monoclinic RbBi$_3$O$_5$ [P2$_1$/c, No. 14] was studied in r2SCAN meta-GGA, where its cell volume equals 704.9 Å³ and its number of formula units Z equals 4.